Calculated properties

Calculations on GeV<sub>3</sub>O<sub>9</sub> (Cc) with r2SCAN+U yield a compression modulus of 51 GPa.

With r2SCAN+rVV10, we obtain for Mg<sub>3</sub>TeSe<sub>2</sub> (310) (Cmc2<sub>1</sub>) a surface formation energy of 0.53 J m⁻².

Calculations on Mg<sub>2</sub>CuSi<sub>2</sub> (C2/m) with r2SCAN yield a R at λ = 450 nm of 58 %, a R at λ = 550 nm of 48 %, a R at λ = 633 nm of 45 % and a R at λ = 650 nm of 46 %.

With r2SCAN, we obtain for MnFeAl<sub>2</sub> (P4/mmm) (under biaxial strain of +1% in the (100) plane) a density of states within about 0.2 eV of the Fermi energy of 0.624 states/eV per atom, an average v<sub>F</sub> of 4.053 10⁵ m/s, a spin polarization near the Fermi level of -46.99 %, a largest single-site spin moment (m<sub>max</sub>) of 3.492 μ_B, an E<sub>strain</sub> of 6.101 meV per atom and an average in-plane normal stress (+ tensile, − compressive) of 5.827 GPa.